formula; symmetry; theory; result
V₄AlC₃ MAX phase; -; MACE-MPA-0 (machine-learned potential); cell volume (Z = 2) 166.6 Å³
Heusler Pd2TiSn; Fm-3m; vdW-DF2; "conventional cell volume 293.9 Å³; number of atoms in the cell 16; volume per atom 18.37 Å³"
PbH₂CdO₂Cl₂; P3m1, #156; revM06; "volume of the unit cell 134.4 Å³; number of atoms in the cell 8"
Na2O; Fm-3m; PET-OMAD-S (machine-learned potential); "unit cell volume 170.1 Å³; number of atoms in the cell 12"
zincblende CuI; -; MACE-MPA-0 (a learned potential that was trained on PBE), at its own relaxed structure and not DFT's; cell volume (8 atoms) 225.3 Å³
InGa₂Al₃As₄Bi₂; Cm, #8; MACE-MPA-0 (machine-learned potential); "unit-cell volume 660.9 Å³; number of formula units Z 2; volume per atom 27.54 Å³"
Pd₂Ni; P3̄m1, #164; vdW-DF2; conventional cell volume (3 atoms) 46.92 Å³
RuCu₃Ni₅; I4̄m2, #119; PET-OMat-S (machine-learned potential); volume of the conventional unit cell (Z = 2) 246.1 Å³
VPdAu; I4mm, #107; PBEsol; unit-cell volume (6 atoms) 88.38 Å³
YCoIn₅; P4/mmm, #123; PET-OMat-S (machine-learned potential); "cell volume 158.3 Å³; number of atoms in the cell 7; volume per atom 22.61 Å³"
ScPd2InGa2; P-3m1; r2SCAN; "volume of the unit cell 103.6 Å³; number of formula units Z 1"
CaCu₂In; Pmma, #51; HSE12s; "volume of the unit cell 160.7 Å³; number of formula units Z 2"